DFT results

| Formula | Space group | System | Theory | Result |
|---|---|---|---|---|
| BaEr2CoO5 | Pnma, no. 62 | - | r2SCAN+U | n(O 2p) per atom summed over filled states 5.1; DOS-weighted average of E − E_VBM over occupied O 2p states -2.50 eV |
| Sn6STe5 | P-3m1 | at 3 GPa | r2SCAN | lowest q = 0 optical phonon frequency ν_opt (minus sign if imaginary) -37.95 cm^-1 |
| Ba2Sr4N3H3 | C2/m | +1.5% biaxial strain in the (010) plane | PBEsol | volume 20.3 Å^3/atom |
| InGaTe3 | Cc, no. 9 | (010) facet | r2SCAN+rVV10 | surface EA (semi-local DFT) 3.92 eV; surface ionisation potential from a semi-local functional 4.82 eV |